| Compound | Symmetry | System | Theory | Remark | Result |
|---|---|---|---|---|---|
| weberite-type O7TaY3 | C2221 | p-type transport | r2SCAN + spin-orbit coupling | - | highest power factor over relaxation time (300 K) 6.8 ×10¹⁰ W/(m K² s); highest power factor over relaxation time (600 K) 18 ×10¹⁰ W/(m K² s); highest power factor over relaxation time (900 K) 23 ×10¹⁰ W/(m K² s) |
| monoclinic S2Se2SiSr2 | P21/m | mobile electrons | r2SCAN + spin-orbit coupling | - | highest power factor over relaxation time (with a coefficient of at least 100 microvolt per K, 600 K) 18 ×10¹⁰ W/(m K² s) |
| orthorhombic Sc2Se3 | Fddd | p-type transport | HSE06 + spin-orbit coupling | - | highest power factor over relaxation time (300 K) 4.9 ×10¹⁰ W/(m K² s); highest power factor over relaxation time (600 K) 13 ×10¹⁰ W/(m K² s); highest power factor over relaxation time (900 K) 22 ×10¹⁰ W/(m K² s) |
| Cu3PS4 | Pmn21 | electrons | HSE06 + spin-orbit coupling | - | highest power factor over relaxation time (300 K) 20 ×10¹⁰ W/(m K² s); highest power factor over relaxation time (600 K) 41 ×10¹⁰ W/(m K² s); highest power factor over relaxation time (900 K) 56 ×10¹⁰ W/(m K² s) |
| Sb2SeS2 | R-3m | electrons | HSE06 + spin-orbit coupling | - | highest power factor over relaxation time (300 K) 6.7 ×10¹⁰ W/(m K² s); highest power factor over relaxation time (600 K) 27 ×10¹⁰ W/(m K² s); highest power factor over relaxation time (900 K) 53 ×10¹⁰ W/(m K² s) |
| monoclinic HfMg2O4 | C2/m | p-type transport | HSE06 + spin-orbit coupling | - | highest power factor over relaxation time (with a coefficient of at least 100 microvolt per K, 300 K) 7.4 ×10¹⁰ W/(m K² s) |
| BaSiF6 | R-3m | holes | HSE06 + spin-orbit coupling | - | highest power factor over relaxation time (300 K) 8.1 ×10¹⁰ W/(m K² s); highest power factor over relaxation time (600 K) 18 ×10¹⁰ W/(m K² s); highest power factor over relaxation time (900 K) 22 ×10¹⁰ W/(m K² s) |
| anti-Ruddlesden–Popper As2Ca4O | - | p-type transport | r2SCAN + spin-orbit coupling | - | highest power factor over relaxation time (with a coefficient of at least 100 microvolt per K, 600 K) 19 ×10¹⁰ W/(m K² s) |
| rhombohedral O3PbZr | R-3c | p-type transport | HSE06 + spin-orbit coupling | - | highest power factor over relaxation time (300 K) 12 ×10¹⁰ W/(m K² s); highest power factor over relaxation time (600 K) 31 ×10¹⁰ W/(m K² s); highest power factor over relaxation time (900 K) 50 ×10¹⁰ W/(m K² s) |
| trigonal La2O2Se | P-3m1 | p-type transport | HSE06 + spin-orbit coupling | - | highest power factor over relaxation time (300 K) 5.1 ×10¹⁰ W/(m K² s); highest power factor over relaxation time (600 K) 13 ×10¹⁰ W/(m K² s); highest power factor over relaxation time (900 K) 25 ×10¹⁰ W/(m K² s) |
| Hf2N2Se | P63/mmc | holes | r2SCAN + spin-orbit coupling | The undoped crystal's own electrons and holes change the coefficient by 10 μV/K or more up to 10¹⁸ per cm³ at 900 K, and the second set's often at heavier doping and lower temperature too. Those values hang on the gap, and on giving electrons and holes the same relaxation time. r2SCAN usually makes a gap too narrow | highest power factor over relaxation time (with a coefficient of at least 100 microvolt per K, 300 K) 4.7 ×10¹⁰ W/(m K² s) |
| orthorhombic AuCs3Ge4 | Pmmn | mobile electrons | r2SCAN + spin-orbit coupling | The undoped crystal's own electrons and holes change the coefficient by 10 μV/K or more up to 10¹⁸ per cm³ at 900 K, and the second set's often at heavier doping and lower temperature too. Those values hang on the gap, and on giving electrons and holes the same relaxation time. r2SCAN usually makes a gap too narrow. HSE06 gives these bands a gap of 1.24 eV | highest power factor over relaxation time (300 K) 7.7 ×10¹⁰ W/(m K² s); highest power factor over relaxation time (600 K) 17 ×10¹⁰ W/(m K² s); highest power factor over relaxation time (900 K) 27 ×10¹⁰ W/(m K² s) |
| tetragonal Br4I2PdRb2 | I4/mmm | mobile electrons | r2SCAN + spin-orbit coupling | The undoped crystal's own electrons and holes change the coefficient by 10 μV/K or more up to 10¹⁹ per cm³ at 600 K and up to 10¹⁹ at 900 K, and the second set's often at heavier doping and lower temperature too. Those values hang on the gap, and on giving electrons and holes the same relaxation time. r2SCAN usually makes a gap too narrow. HSE06 gives these bands a gap of 0.85 eV | highest power factor over relaxation time (with a coefficient of at least 100 microvolt per K, 300 K) 8.8 ×10¹⁰ W/(m K² s) |
| orthorhombic BaMg2O3 | Immm | p-type transport | r2SCAN + spin-orbit coupling | - | highest power factor over relaxation time (with a coefficient of at least 100 microvolt per K, 300 K) 6.0 ×10¹⁰ W/(m K² s) |
| monoclinic C11H8Cl2N2OZn | C2/c | p-type transport | r2SCAN + spin-orbit coupling | - | highest power factor over relaxation time (300 K) 4.4 ×10¹⁰ W/(m K² s); highest power factor over relaxation time (600 K) 4.0 ×10¹⁰ W/(m K² s); highest power factor over relaxation time (900 K) 3.3 ×10¹⁰ W/(m K² s) |
| orthorhombic BCo | Pnma | p-type transport | r2SCAN + spin-orbit coupling | The undoped crystal's own electrons and holes change the coefficient by 10 μV/K or more up to 10²¹ per cm³ at 300 K, up to 10²¹ at 600 K and up to 10²¹ at 900 K, and the second set's often at heavier doping and lower temperature too. Those values, of which some even have their sign reversed, hang on the overlap, and on giving electrons and holes the same relaxation time. r2SCAN can close a real gap. HSE06 gives these bands a gap of 0.11 eV | highest power factor over relaxation time (300 K) 18 ×10¹⁰ W/(m K² s); highest power factor over relaxation time (600 K) 16 ×10¹⁰ W/(m K² s); highest power factor over relaxation time (900 K) 2.6 ×10¹⁰ W/(m K² s) |
| Hg2Cr2O8·H2O | C2/c | electrons | r2SCAN + spin-orbit coupling | - | highest power factor over relaxation time (300 K) 14 ×10¹⁰ W/(m K² s); highest power factor over relaxation time (600 K) 16 ×10¹⁰ W/(m K² s); highest power factor over relaxation time (900 K) 16 ×10¹⁰ W/(m K² s) |
| monoclinic H4O4P2Sr | C2/c | mobile electrons | HSE06 + spin-orbit coupling | - | highest power factor over relaxation time (300 K) 11 ×10¹⁰ W/(m K² s); highest power factor over relaxation time (600 K) 24 ×10¹⁰ W/(m K² s); highest power factor over relaxation time (900 K) 29 ×10¹⁰ W/(m K² s) |
| monoclinic BeP2 | P21/c | mobile electrons | r2SCAN + spin-orbit coupling | - | highest power factor over relaxation time (300 K) 9.9 ×10¹⁰ W/(m K² s); highest power factor over relaxation time (600 K) 26 ×10¹⁰ W/(m K² s); highest power factor over relaxation time (900 K) 47 ×10¹⁰ W/(m K² s) |
| Cu2ZnSiTe2Se2 | Fmm2 | holes | HSE06 + spin-orbit coupling | - | highest power factor over relaxation time (with a coefficient of at least 100 microvolt per K, 300 K) 5.8 ×10¹⁰ W/(m K² s) |
| orthorhombic CdMgSe2 | Pmc21 | mobile electrons | HSE06 + spin-orbit coupling | - | highest power factor over relaxation time (300 K) 1.7 ×10¹⁰ W/(m K² s); highest power factor over relaxation time (600 K) 4.6 ×10¹⁰ W/(m K² s); highest power factor over relaxation time (900 K) 8.3 ×10¹⁰ W/(m K² s) |
| monoclinic Cu2In2MgS5 | Cm | mobile electrons | r2SCAN + spin-orbit coupling | The undoped crystal's own electrons and holes change the coefficient by 10 μV/K or more up to 10¹⁸ per cm³ at 600 K and up to 10¹⁹ at 900 K, and the second set's often at heavier doping and lower temperature too. Those values hang on the gap, and on giving electrons and holes the same relaxation time. r2SCAN usually makes a gap too narrow | highest power factor over relaxation time (300 K) 1.4 ×10¹⁰ W/(m K² s); highest power factor over relaxation time (600 K) 4.0 ×10¹⁰ W/(m K² s); highest power factor over relaxation time (900 K) 7.2 ×10¹⁰ W/(m K² s) |
| tetragonal AgBiF4 | P4/mmm | p-type transport | r2SCAN + spin-orbit coupling | The holes are so heavy that they may hop rather than move in bands, which the calculation assumes | highest power factor over relaxation time (300 K) 7.8 ×10¹⁰ W/(m K² s); highest power factor over relaxation time (600 K) 8.4 ×10¹⁰ W/(m K² s); highest power factor over relaxation time (900 K) 7.8 ×10¹⁰ W/(m K² s) |
| kesterite Cu2GeSe4Zn | - | p-type transport | HSE06 + spin-orbit coupling | - | highest power factor over relaxation time (300 K) 10 ×10¹⁰ W/(m K² s); highest power factor over relaxation time (600 K) 35 ×10¹⁰ W/(m K² s); highest power factor over relaxation time (900 K) 64 ×10¹⁰ W/(m K² s) |